* Ta₅Sr₂O₉ in P4/mmm, #123: r²SCAN+rVV10 cell volume V 204.3 Å³, number of formula units Z 1
* Al₄AsSb₃ in P3m1, #156: HSE06 unit cell volume 221.5 Å³, number of formula units Z 1
* In3Na5O4 in I4/mmm: SevenNet-0 (machine-learned potential) unit-cell volume (Z = 2) 426.9 Å³
* Zr₃TeI₇ in P3m1, #156: r²SCAN+rVV10 unit-cell volume (Z = 1) 392.7 Å³
* SnZrHfSe₆ in P312, #149: HSE06+D3(BJ) unit cell volume 219.1 Å³, number of atoms in the cell 9, volume per atom 24.35 Å³
* wurtzite CdSe in P63mc: PBEsol+D3(BJ) unit cell volume 109.5 Å³, number of atoms in the cell 4, volume per atom 27.36 Å³
* IrSbP in P2₁2₁2, #18: r2SCAN unit cell volume (12 atoms) 224.2 Å³, volume per atom 18.68 Å³
* monoclinic NiP₂: PBE cell volume V (12 atoms) 178.6 Å³, volume per atom 14.88 Å³
* NiIr₂Cr in I-4m2, #119: PBEsol unit cell volume 100.9 Å³, number of atoms in the cell 8
* Hf₅Si₄ in P4₁2₁2, #92: r2SCAN cell volume (36 atoms) 635.8 Å³
* ZrSn₃Se₈ in P-3m1, #164: PBE+D3(BJ) volume of the conventional unit cell (Z = 1) 303.7 Å³
* SrPt2Hg3 in P6/mmm: MACE-MPA-0 (machine-learned potential) unit-cell volume 140.9 Å³, number of formula units Z 1
* SnGeTe₂ in Imma, #74: PBE unit cell volume 955.9 Å³, number of formula units Z 8, volume per atom 29.87 Å³
* CoLuSi in Pnma, #62: r2SCAN unit cell volume 188.4 Å³, number of atoms in the cell 12
* Cu₂Mg₂Ba in I4/mmm, #139: r2SCAN cell volume V 236.0 Å³, number of formula units Z 2
* PbGeS3 in P21/c: r²SCAN+rVV10 unit cell volume 497.8 Å³, number of formula units Z 4
* Co₆TaW in P-6m2, #187: PBE cell volume V 93.92 Å³, number of atoms in the cell 8
* FeOHF in P-3m1, #164: r²SCAN+rVV10 volume of the unit cell 83.36 Å³, number of atoms in the cell 8, volume per atom 10.42 Å³
* zinc-blende BeTe: GFN1-xTB (tight binding) volume of the unit cell (8 atoms) 171.3 Å³
* alpha-AlLiO₂: PBE volume of the conventional unit cell (hexagonal axes) 99.09 Å³, number of formula units Z 3
* Sn₂In₂Li₂Sb₃As in Fmm2, #42: PBE conventional cell volume 1195 Å³, number of formula units Z 4
* Sc2ZrPdPt2 in C2/c: HSE06 volume of the unit cell (Z = 4) 449.3 Å³
* Fe₄CaBaO₇ in Cc, #9: r²SCAN+U unit-cell volume 729.0 Å³, number of atoms in the cell 52
* Ga₅CuZr₃ in P-62m, #189: PBEsol unit cell volume 150.3 Å³, number of formula units Z 1
* Cu₄Ag₂Ni in I4mm, #107: EAM (force field) (remark: doubtful: it relaxed to a cell whose proportions differ from the given one's by over 8%) cell volume (Z = 2) 190.9 Å³
* MoZrN₂ in P-6m2, #187: PET-MAD-S 1.6 (machine-learned potential) volume of the conventional unit cell 44.44 Å³, number of atoms in the cell 4
* GaLiSeS in I2₁2₁2₁, #24: HISS+SOC unit cell volume 340.7 Å³, number of formula units Z 4
* Mg2Mn3O8 in C2/m: PBEsol unit cell volume 260.3 Å³, number of formula units Z 2, volume per atom 10.01 Å³
* MoAs2 in Cmc21: r2SCAN cell volume 205.2 Å³, number of atoms in the cell 12
* Al₃NiRu₂ in P4/mmm, #123: SevenNet-l3i5 (machine-learned potential) volume of the unit cell (6 atoms) 78.61 Å³
* Al₃Ni₂Co in P4/mmm, #123: PBEsol volume of the conventional unit cell (Z = 1) 69.47 Å³, volume per atom 11.58 Å³
* Ti₂ZrC in P2/m, #10: r2SCAN unit cell volume 1258 Å³, number of formula units Z 20, volume per atom 15.73 Å³